DFT results

ordered CsBaAs₀.₅Sb₀.₅ (space group P4mm), at 2 GPa
functional: r²SCAN+D4
remark: doubtful
static dielectric constant: 12.2

GaMg₂SbN₄ (space group Pmn2₁)
functional: r²SCAN
static dielectric constant: 9.1

BaO₂ (space group Cmcm), -3.6% uniaxial strain along [010], other dimensions held
functional: GAM
remark: doubtful: it relaxed to a cell whose proportions differ from the given one's by over 8%
static dielectric constant: 8.4
measured: unstrained BaO2 (C11, I4/mmm): static permittivity = 10.7 (at 2 MHz)

Ba3Fe2O6 (space group I4/mmm)
functional: r²SCAN+U and HSE06
static dielectric constant: 19.1